DFT results

Task: estimate the r²SCAN and r²SCAN+rVV10 result for KPdPS4 (P42/mnm).
Answer: static dielectric constant 5.8

Q: What does r2SCAN give for double perovskite Sr2AlTaO6 (Fm-3m)?
A: The static dielectric constant is 23.3.
When it is measured, the static permittivity is 12.

Q: What does r2SCAN give for tetragonal magnesium cadmium tin phosphide MgCdSn2P4 (I-4)?
A: The static dielectric constant is 11.8.

Q: What does r2SCAN give for MgZnO2 (I-42d)?
A: The static dielectric constant is 7.0.

Q: What does r²SCAN+U and HSE06 give for rhombohedral Mn3B7O13F (R3c)?
A: The static dielectric constant is 6.8.

Q: What does r2SCAN give for orthorhombic calcium cadmium zinc sulfide CaCdZn2S4 (Amm2) (+1.5% uniaxial strain along [100], other dimensions held)?
A: The static dielectric constant is 8.8.

Q: What does r²SCAN and r²SCAN+rVV10 give for L-SbOF (Pnma)?
A: The static dielectric constant is 19.2.

Q: What does r2SCAN give for monoclinic ordered Sc0.25Ga0.75N (Cm)?
A: The static dielectric constant is 11.0.

Task: estimate the r²SCAN+U+rVV10 and HSE06 result for monoclinic rubidium iron iodide Rb2FeI4 (P2_1).
Answer: static dielectric constant 7.5

Task: estimate the r2SCAN result for monoclinic Si17C18 (Cm).
Answer: static dielectric constant 9.9

Task: estimate the r2SCAN result for matlockite-type calcium hydride chloride.
Answer: static dielectric constant 9.8

Task: estimate the r2SCAN result for CuPS3 (P42/mnm).
Answer: static dielectric constant 8.4